DFT results

* Sc₂Fe₃Co [P6₃/mmc]: DFT-r2SCAN convex hull distance ΔE_hull 22 meV per atom, E_coh per atom 4.69 eV/atom, N(EF) 0.37 per eV per atom, Sommerfeld constant without mass enhancement 5.16 mJ/(mol K²), calculated density 6.02 g/cc
* CaLaNi6Pt2B2 [P6/mmm]: DFT-r2SCAN convex hull distance ΔE_hull 15 meV per atom, E_coh per atom 5.35 eV/atom, N(EF) 0.26 per eV per atom, Sommerfeld constant without mass enhancement 7.3 mJ/(mol K²), calculated density 9.69 g/cc, DFT+SOC formation energy -0.539 eV/atom
* MgSiO₃ [P-1], element: Mg: a learned potential, harmonic, on a structure that the potential relaxed and DFT didn't upper-to-lower edge frequency ratio of the lowest phonon band gap (machine-learning potential, 1 if no gap) 1.1, EZP (ML potential) 92.2 meV per atom, S_vib (298 K, MLIP) 69.0 J/(mol K), Mg-projected average phonon frequency ⟨ω⟩ (ML potential) 291 cm-1, one-dimensional root-mean-square displacement of magnesium at 298 K (MLIP) 0.088 angstrom; vs experiment: MgSiO3 (enstatite, Pbca): standard entropy 16.2 cal/(mol K) (298 K)
* half-Heusler TiFeSb: DFT-r2SCAN heat capacity at constant volume (50 K) 15.6 J/(mol K), heat capacity at constant volume (100 K) 43.2 J/(mol K), heat capacity at constant volume (200 K) 64.2 J/(mol K), heat capacity at constant volume (298 K) 69.6 J/(mol K), heat capacity at constant volume (600 K) 73.5 J/(mol K), heat capacity at constant volume (1000 K) 74.4 J/(mol K)
* Ta₅Mn₄Ni [P4/mmm], under biaxial strain of +3% in the (001) plane, other dimensions fixed: PBEsol+DMFT Sommerfeld constant 20.22 mJ/(mol K²)
* FrZr₂S₄ [P2/m]: r2SCAN+rVV10 convex hull distance ΔE_hull 0.0 meV per atom, N(EF) 0.37 per eV per atom, Sommerfeld constant without mass enhancement 6.16 mJ/(mol K²), calculated density 4.45 g/cc, DFT+SOC formation energy -1.828 eV/atom
* Ti2InS [R3m]: DFT-r2SCAN convex hull distance ΔE_hull 80 meV per atom, E_coh per atom 4.56 eV/atom, N(EF) 0.81 per eV per atom, Sommerfeld constant without mass enhancement 7.64 mJ/(mol K²), calculated density 5.70 g/cc
* La5RhAg2 [Pnma]: DFT-r2SCAN convex hull distance ΔE_hull 0.0 meV per atom, E_coh per atom 4.23 eV/atom, N(EF) 1.06 per eV per atom, Sommerfeld constant without mass enhancement 19.92 mJ/(mol K²), calculated density 7.04 g/cc